CaMn2As2 (P-3m1)
functional: r²SCAN
linear strain along a (%) per 1% increase in volume: 0.32
percent change in lattice parameter c per 1% change in volume: 0.37

3R-TaSe2 (R3m)
functional: r2SCAN+rVV10
linear strain along a (%) per 1% increase in volume: 0.13
percent change in lattice parameter c per 1% change in volume: 0.74

Sc5As4Te (Immm)
functional: r²SCAN
linear strain along a (%) per 1% increase in volume: 0.32
percentage b-axis strain at 1% volumetric strain: 0.34
percent change in lattice parameter c per 1% change in volume: 0.33

HgInAsSe (R3m)
functional: r2SCAN+rVV10
linear strain along a (%) per 1% increase in volume: 0.36
percent change in lattice parameter c per 1% change in volume: 0.28

Bi2Te (P-3m1)
functional: r2SCAN+rVV10
linear strain along a (%) per 1% increase in volume: 0.17
percent change in lattice parameter c per 1% change in volume: 0.65

Zr3Al2 (P42/mnm)
functional: r²SCAN
linear strain along a (%) per 1% increase in volume: 0.32
percent change in lattice parameter c per 1% change in volume: 0.36

Fe8Co (I4/mmm)
functional: r²SCAN
linear strain along a (%) per 1% increase in volume: 0.37
percent change in lattice parameter c per 1% change in volume: 0.26

BaYCuSe3 (Cmcm)
functional: r2SCAN+rVV10
linear strain along a (%) per 1% increase in volume: 0.27
percentage b-axis strain at 1% volumetric strain: 0.42
percent change in lattice parameter c per 1% change in volume: 0.30

ThOs2Si2 (I4/mmm)
functional: r²SCAN
linear strain along a (%) per 1% increase in volume: 0.29
percent change in lattice parameter c per 1% change in volume: 0.42

Ca3WO6 (P21/c)
functional: r²SCAN
linear strain along a (%) per 1% increase in volume: 0.33
percentage b-axis strain at 1% volumetric strain: 0.27
percent change in lattice parameter c per 1% change in volume: 0.40

D022 NbPd3 (I4/mmm)
functional: r²SCAN
linear strain along a (%) per 1% increase in volume: 0.34
percent change in lattice parameter c per 1% change in volume: 0.33

MgInAlSe4 (I-4)
functional: r2SCAN+rVV10
linear strain along a (%) per 1% increase in volume: 0.40
percent change in lattice parameter c per 1% change in volume: 0.19